{"formula": "CaRb₂S₄U", "sg": "P2/m", "xc": "r²SCAN+rVV10", "net magnetic moment [μB/formula unit]": 2.0}
{"formula": "Ag₂Ir₄Li₃Tc₃", "sg": "P6̄m2", "xc": "r²SCAN", "magnetic moment [μB per formula unit]": 0.00}
{"formula": "CrN₃Pr₂", "sg": "Immm", "xc": "r²SCAN+rVV10", "remark": "4f moments left out", "total spin moment [μB/formula unit]": 0.00}
{"formula": "CsP₃Si₉", "sg": "Pmmn", "xc": "r²SCAN+rVV10", "net magnetisation [μB per formula unit]": 0.00}
{"formula": "B₃IrNb", "sg": "Cmcm", "xc": "r²SCAN", "magnetic moment [μB per formula unit]": 0.00}
{"formula": "BaO₂Zn", "sg": "P3₁21", "xc": "GGA-PBE", "total spin moment [μB/formula unit]": 0.00}
{"formula": "Ag2VO2(PO4)", "sg": "C2/m", "xc": "HSE06", "total magnetic moment per formula unit [μ_B]": 0.00}
{"formula": "Ca₃Ga₂Ru₂Si₄", "sg": "Immm", "xc": "r²SCAN", "net moment [μB/formula unit]": 0.00}
{"formula": "BiCl₁₂Cs₄V", "sg": "P3̄m1", "xc": "LDA", "net moment [μB/formula unit]": 0.31}
{"formula": "F₆Fe₂Mg", "sg": "P1", "xc": "r²SCAN+U", "magnetic moment per formula unit [μB]": 4.00}
{"formula": "PrYAl4", "sg": "F-43m", "xc": "GGA-PBE", "remark": "another spin order may be lower", "magnetic moment [μB per formula unit]": 2.57}
{"formula": "Cd₂MgO₄Zn", "sg": "Imma", "xc": "HSE06", "magnetic moment per formula unit [μB]": 0.00}
{"formula": "SrW₃", "sg": "Cmcm", "xc": "r²SCAN", "remark": "the magnetic order is undecided", "net magnetisation [μB per formula unit]": 0.01}
{"formula": "LiLaMg2", "sg": "P4/mmm", "xc": "GGA-PBEsol", "total magnetic moment per formula unit [μB]": 0.00}
{"formula": "Ag₂GaSe₄Sn", "sg": "I4̄", "xc": "r²SCAN+rVV10", "total magnetic moment per formula unit [μ_B]": 0.44}
{"formula": "BaCCo₂O", "sg": "Fmmm", "xc": "GGA-PBE", "magnetic moment [μB/formula unit]": 0.09}